compound & symmetry & system & theory & remark & result \\
\hline
AgIn3P2Te2 & P-4m2 & Sr-on-Ag substitution & DFT-HSE06 & - & (0/+) CTL above the VBM 0.72 eV; (0/+) CTL below the CBM 0.00 eV \\
M'-YTaO4 & P2/c & interstitial Y & r²SCAN with HSE06 band edges & - & (2+/3+) CTL above the VBM 3.61 eV; (2+/3+) CTL below the CBM 2.06 eV \\
non-crystalline Ga2O3 & - & Ti interstitial, mean across sites & DFT-HSE06 & this method failed its lab check; a learned potential made the glass & (2+/3+) CTL above the VBM 3.46 eV; (2+/3+) CTL below the CBM 0.26 eV; (+/2+) CTL above the VBM 3.49 eV; (+/2+) CTL below the CBM 0.24 eV; (+/3+) CTL above the VBM 3.43 eV; (+/3+) CTL below the CBM 0.31 eV \\
Hf7ZrO16 & P1 & interstitial O & DFT-HSE06 & further charges may be stable & (0/+) CTL above the VBM 0.65 eV; (0/+) CTL below the CBM 5.26 eV; (2-/0) CTL above the VBM 2.30 eV; (2-/0) CTL below the CBM 3.61 eV \\
Ba2(BO3)Br & P-3m1 & O self-interstitial & r²SCAN with HSE06 band edges & further charges may be stable & (-/0) CTL above the VBM 1.91 eV; (-/0) CTL below the CBM 2.98 eV; (2-/-) CTL above the VBM 2.24 eV; (2-/-) CTL below the CBM 2.64 eV \\
cubic ZnTe & - & antisite Zn on the Te sublattice & DFT-HSE06 & - & (2-/-) CTL above the VBM 1.99 eV; (2-/-) CTL below the CBM 0.33 eV \\
MgZnSn2As4 & I-4 & Sb-on-Sn substitution, Wyckoff 2b, (x, y, z) = (0, 0, 0.5) & DFT-HSE06 & - & (0/+) CTL above the VBM 0.97 eV; (0/+) CTL below the CBM 0.00 eV \\
C10Cl8 & P21/c & O-on-Cl substitution, reduced coordinates (0.25, 0.57, 0.26), position 4e & DFT-HSE06 & - & (-/0) CTL above the VBM 1.89 eV; (-/0) CTL below the CBM 1.03 eV \\
SrMg2Bi2 & P-3m1 & La-on-Sr substitution & r²SCAN+rVV10 with HSE06 band edges & - & (0/+) CTL above the VBM 1.12 eV; (0/+) CTL below the CBM 0.00 eV \\
non-crystalline HfSiO4 & - & Ni interstitial, mean across sites & DFT-HSE06 & this method failed its lab check; a learned potential made the glass & (+/2+) CTL above the VBM 3.00 eV; (+/2+) CTL below the CBM 2.94 eV; (0/+) CTL above the VBM 4.64 eV; (0/+) CTL below the CBM 1.30 eV \\
2H-BaNiO3 & - & antisite Ba on the Ni sublattice & r²SCAN with HSE06 band edges & - & (0/+) CTL above the VBM 1.69 eV; (0/+) CTL below the CBM 1.56 eV; (-/0) CTL above the VBM 1.99 eV; (-/0) CTL below the CBM 1.26 eV \\
alpha-Al2O3 & R-3c & C on Al's site next to Zn on Al's site & PBE0 & - & (2+/3+) CTL above the VBM 0.58 eV; (+/2+) CTL above the VBM 0.93 eV; (0/+) CTL above the VBM 1.46 eV; (-/0) CTL above the VBM 5.58 eV; (2-/-) CTL above the VBM 5.82 eV \\
α-GeTe & R3m & Ga on Ge's site & r²SCAN+rVV10 with HSE06 band edges & - & (-/0) CTL above the VBM 0.00 eV; (-/0) CTL below the CBM 0.72 eV \\
TlAgTe & Pnma & N-on-Te substitution & r²SCAN+rVV10 with HSE06 band edges & further charges may be stable & (-/+) CTL above the VBM 0.10 eV; (-/+) CTL below the CBM 0.98 eV \\
alpha-quartz SiO2 & P3221 & N-on-O substitution paired with an As-on-Si substitution & PBE0 & the host may rearrange around As_Si–N_O(-2) & (2-/0) CTL above the VBM 6.38 eV \\
monoclinic ZrO2 & - & Ru interstitial & DFT-HSE06 & further charges may be stable & (0/+) CTL above the VBM 3.77 eV; (0/+) CTL below the CBM 1.49 eV; (2-/0) CTL above the VBM 4.64 eV; (2-/0) CTL below the CBM 0.61 eV \\
wolframite-type ScTaO4 & P2/c & Sc on Ta's site & DFT-HSE06 & further charges may be stable & (2-/-) CTL above the VBM 1.34 eV; (2-/-) CTL below the CBM 4.48 eV \\
BaSrMgSi2O7 & P21 & Si vacancy, site 2a at 0.44 0.47 0.6 & DFT-HSE06 & - & (+/2+) CTL above the VBM 1.03 eV; (+/2+) CTL below the CBM 5.27 eV; (0/+) CTL above the VBM 2.00 eV; (0/+) CTL below the CBM 4.30 eV; (-/0) CTL above the VBM 2.94 eV; (-/0) CTL below the CBM 3.36 eV \\
beta-CuSCN & P63mc & Si-on-N substitution & r²SCAN with HSE06 band edges & - & (0/+) CTL above the VBM 0.47 eV; (0/+) CTL below the CBM 2.73 eV; (-/0) CTL above the VBM 1.50 eV; (-/0) CTL below the CBM 1.69 eV \\
Cu2MoSe4 & P-42m & Mo monovacancy & DFT-HSE06 & - & (0/+) CTL above the VBM 0.22 eV; (0/+) CTL below the CBM 1.13 eV; (-/0) CTL above the VBM 0.87 eV; (-/0) CTL below the CBM 0.49 eV \\
CaGeSiO5 & C2/c & Fe-on-Ge substitution & r²SCAN with HSE06 band edges & further charges may be stable & (0/+) CTL above the VBM 1.19 eV; (0/+) CTL below the CBM 4.53 eV; (-/0) CTL above the VBM 2.47 eV; (-/0) CTL below the CBM 3.25 eV; (2-/-) CTL above the VBM 4.91 eV; (2-/-) CTL below the CBM 0.81 eV \\
MgNH & P6/m & Mn-on-Mg substitution & DFT-HSE06 & - & (+/2+) CTL above the VBM 0.08 eV; (+/2+) CTL below the CBM 3.43 eV; (0/+) CTL above the VBM 1.11 eV; (0/+) CTL below the CBM 2.40 eV \\
Na2Sb4O7 & C2/c & vanadium-on-Sb substitution, 8f site at (0.21, 0.43, 0.28) & DFT-HSE06 & - & (+/2+) CTL above the VBM 1.61 eV; (+/2+) CTL below the CBM 2.43 eV; (0/+) CTL above the VBM 2.15 eV; (0/+) CTL below the CBM 1.89 eV; (-/0) CTL above the VBM 3.17 eV; (-/0) CTL below the CBM 0.87 eV \\
BaZn(CO3)F2 & P63/m & Li-on-Zn substitution & r²SCAN with HSE06 band edges & further charges may be stable & (-/0) CTL above the VBM 1.74 eV; (-/0) CTL below the CBM 5.41 eV \\